Calculated properties

r²SCAN+U predicts that Na2 Ni1 Np1 O6 [I4/mmm] has an energy above hull of 153 meV/atom and a density of 5.97 g/cm³.
r²SCAN+U+rVV10 predicts that Br6 K1 Pu1 V1 [P-31c] has an energy above hull of 50 meV/atom, a density of 4.44 g/cm³ and a formation energy with spin-orbit coupling of -1.662 eV/atom.
r²SCAN predicts that Ag3 F12 Sb1 [P-1] has an energy above hull of 2 meV/atom, a cohesive energy of 3.08 eV/atom, a density of 4.74 g/cm³ and a formation energy with spin-orbit coupling of -1.725 eV/atom.
r²SCAN+U predicts that La5 O12 W2 [C2/m] has an energy above hull of 29 meV/atom and a density of 7.13 g/cm³.
r²SCAN+rVV10 gives Cl1 Cu6 I5 [P3m1] an energy above hull of 39 meV/atom, a cohesive energy of 3.01 eV/atom, a density of 5.83 g/cm³ and a formation energy with spin-orbit coupling of -0.216 eV/atom.
In experiments on CaCO3·6H2O (C2/c), the density is 1.82 g/cm³ (273 K, directly measured density). r²SCAN+rVV10 gives ikaite (CaCO3·6H2O) an energy above hull of 0.0 meV/atom, a cohesive energy of 4.14 eV/atom and a density of 1.93 g/cm³.
r²SCAN gives Cs1 I1 O8 P2 [C2/m] an energy above hull of 29 meV/atom, a cohesive energy of 4.30 eV/atom, a density of 3.76 g/cm³ and a formation energy with spin-orbit coupling of -1.676 eV/atom.
r²SCAN+rVV10 predicts that S6 Sb3 Tb1 [P2_1/m] (remark: 4f levels left out) has an energy above hull of 3 meV/atom, a density of 4.87 g/cm³ and a formation energy with spin-orbit coupling of -0.840 eV/atom.
r²SCAN+U gives U2(C2O4)F6·2H2O [C2/c] an energy above hull of 4 meV/atom and a density of 5.25 g/cm³.
r²SCAN predicts that As1 Fr1 O8 P2 [P-3] has an energy above hull of 0.0 meV/atom, a density of 4.52 g/cm³ and a formation energy with spin-orbit coupling of -2.045 eV/atom.
r²SCAN predicts that LaZnAsO [R-3m] has an energy above hull of 27 meV/atom, a cohesive energy of 4.84 eV/atom and a density of 6.29 g/cm³.
Experimentally, LiCl (Fm-3m) has a cohesive energy of 3.58 eV per atom (NaCl type) and a density of 2.074 g/cm³ (NaCl structure). r²SCAN predicts that B1 lithium chloride has an energy above hull of 0.0 meV/atom, a cohesive energy of 3.51 eV/atom and a density of 2.11 g/cm³.